r²SCAN gives Ag2MgTiS4 (I-4) (at 300 K) a median phonon MFP for thermal transport of 12 nm, a median speed of heat-carrying phonons of 1.5 km s⁻¹ and a median τ_ph (heat carriers) of 6.7 ps. r²SCAN predicts that orthorhombic perovskite ZnNaF₃ (300 K) has a median phonon MFP for thermal transport of 7.3 nm, a median speed of heat-carrying phonons of 2.6 km s⁻¹ and a median τ_ph (heat carriers) of 2.9 ps. r²SCAN predicts that Mg₇Cu₂O₉ (P-1) (300 K) has a median phonon MFP for thermal transport of 44 nm, a median speed of heat-carrying phonons of 4.6 km s⁻¹ and a median τ_ph (heat carriers) of 8.6 ps. r²SCAN predicts that MnKP (P4/nmm) (300 K) has a median phonon MFP for thermal transport of 48 nm, a median speed of heat-carrying phonons of 2.8 km s⁻¹ and a median τ_ph (heat carriers) of 16 ps. r²SCAN gives CoSr₃N₃ (P6₃/m) (300 K) a median phonon MFP for thermal transport of 45 nm, a median speed of heat-carrying phonons of 2.7 km s⁻¹ and a median τ_ph (heat carriers) of 16 ps. r²SCAN predicts that monoclinic CuF2 (P21/c) (at 300 K) has a median phonon MFP for thermal transport of 10 nm, a median speed of heat-carrying phonons of 2.5 km s⁻¹ and a median τ_ph (heat carriers) of 3.9 ps. r2SCAN+rVV10 predicts that Hf₃Sr₂S₈ (C2/m) (600 K) has a median phonon MFP for thermal transport of 28 nm, a median speed of heat-carrying phonons of 2.2 km s⁻¹ and a median τ_ph (heat carriers) of 12 ps. r²SCAN gives LaSiP₃ (P2₁/c) (600 K) a median phonon MFP for thermal transport of 25 nm, a median speed of heat-carrying phonons of 2.6 km s⁻¹ and a median τ_ph (heat carriers) of 9.2 ps. r²SCAN gives BaSr3Ge2 (Pmc21) (at 300 K) a median phonon MFP for thermal transport of 10 nm, a median speed of heat-carrying phonons of 1.6 km s⁻¹ and a median τ_ph (heat carriers) of 6.1 ps. r²SCAN gives NaNd2OsO6 (P21/c) (at 300 K) a median phonon MFP for thermal transport of 35 nm, a median speed of heat-carrying phonons of 2.5 km s⁻¹ and a median τ_ph (heat carriers) of 12 ps. r²SCAN gives InPt₂Zr₂Sb (I-42d) (600 K) a median phonon MFP for thermal transport of 34 nm, a median speed of heat-carrying phonons of 2.3 km s⁻¹ and a median τ_ph (heat carriers) of 14 ps. r2SCAN+rVV10 gives CdI2-type SiS₂ (600 K) a median phonon MFP for thermal transport of 12 nm, a median speed of heat-carrying phonons of 4.4 km s⁻¹ and a median τ_ph (heat carriers) of 2.3 ps.